Computed values

compound & symmetry & method & g(EF) [per eV per atom] \\
\hline
tetragonal Ga-Sn-Bi compound GaSn2Bi & No. 123 & r2SCAN+rVV10 & 0.42 \\
orthorhombic yttrium rhodium silicide YRh5Si2 & No. 71 & DFT (r2SCAN) & 0.56 \\
rhombohedral praseodymium manganese oxide PrMn7O12 & No. 148 & r2SCAN+U & 0.11 \\
tetragonal Ti-Pd-Zn compound TiPd3Zn2 & No. 123 & DFT (r2SCAN) & 0.36 \\
CaLa2ZnN & P4/mmm & r2SCAN+rVV10 & 0.79 \\
tetragonal lanthanum iridium phosphide LaIr2P2 & No. 139 & DFT (r2SCAN) & 0.35 \\
tetragonal Mg-Nb-Ir compound MgNb3Ir4 & No. 123 & DFT (r2SCAN) & 0.82 \\
Y3Ni2PdAl3 & P-62m & DFT (r2SCAN) & 0.76 \\